MnPd2Pt (P4/mmm) was studied in MACE-MPA-0 (machine-learned potential), where its volume of the conventional unit cell equals 61.15 Å³ and its number of formula units Z equals 1.
Li2BiNbO6 (R-3) was studied in DFT (PBE), where its volume of the conventional unit cell (hexagonal axes, Z = 3) equals 347.4 Å³.
Sc2Tc3Si (P63/mmc) was studied in r2SCAN meta-GGA, where its volume of the conventional unit cell equals 195.8 Å³ and its number of formula units Z equals 2.
Within r2SCAN+rVV10, Na2MgSiS4 (I-4) is found to have a volume of the conventional unit cell (Z = 2) of 360.8 Å³.
SrPtSb (P-6m2) was studied in DFT-LDA, where its volume of the conventional unit cell (3 atoms) equals 76.05 Å³.
LaNiO6I (P312) was studied in CHGNet 0.3.0 (machine-learned potential), where its volume of the conventional unit cell (Z = 1) equals 124.2 Å³.
Within HSE06 hybrid DFT, Pd8Li (I4/mmm) is found to have a volume of the conventional unit cell (18 atoms) of 263.0 Å³.
InGeTe (R-3m) was studied in r2SCAN+rVV10, where its volume of the conventional unit cell (hexagonal axes, Z = 6) equals 559.9 Å³ and its volume per atom equals 31.11 Å³.